Simulation summary

Within r²SCAN+rVV10 with HSE06 band edges, the Ibam Ba2ZnSb2(010)/P43212 ZnP2(001) heterointerface is found to have a barrier height for holes going from Ba2ZnSb2 to ZnP2 of 0.58 eV and a barrier height for electrons going from ZnP2 to Ba2ZnSb2 of -0.92 eV.
the I4/mcm KN3(001)/Fm-3m PbSe(100) heterointerface was studied in r²SCAN+rVV10 with HSE06 band edges, where its barrier height for holes going from KN3 to PbSe equals -2.49 eV.
Within r²SCAN+rVV10 with HSE06 band edges, the F-43m ZnSe(100)/P63mc ZnS(10-10) heterointerface is found to have a barrier height for holes going from ZnSe to ZnS of 0.819 eV and a barrier height for electrons going from ZnS to ZnSe of -0.281 eV.
Within r²SCAN+rVV10 with HSE06 band edges, the I41/a BaAu2O4(100)/P-62m NaO(0001) heterointerface is found to have a barrier height for holes going from BaAu2O4 to NaO of -0.18 eV and a barrier height for electrons going from NaO to BaAu2O4 of -1.15 eV.
Within r²SCAN+rVV10 with HSE06 band edges, the P-3m1 HfSe2(0001)/P42/mnm SnO2(100) heterointerface is found to have a barrier height for holes going from HfSe2 to SnO2 of 2.87 eV and a barrier height for electrons going from SnO2 to HfSe2 of 1.01 eV.
the F-43m ZnTe(110)/F-43m AlSb(110) heterointerface was studied in r²SCAN+rVV10 with HSE06 band edges, where its barrier height for holes going from ZnTe to AlSb equals -0.378 eV and its barrier height for electrons going from AlSb to ZnTe equals 0.102 eV.
the Fm-3m LiH(100)/Fd-3m Si(110) heterointerface, lattice match 4 was studied in r²SCAN+rVV10 with HSE06 band edges, where its barrier height for holes going from LiH to Si equals -1.29 eV and its barrier height for electrons going from Si to LiH equals 1.56 eV.
the R-3m NaYS2(0001)/Fdd2 PtF4(110) heterointerface was studied in r²SCAN+rVV10 with HSE06 band edges, where its barrier height for holes going from NaYS2 to PtF4 equals 0.75 eV and its barrier height for electrons going from PtF4 to NaYS2 equals 0.63 eV.